- IrCuO$_4$ [Cmmm]: r2SCAN+rVV10 volume of the conventional unit cell 121.6 Å³, number of formula units Z 2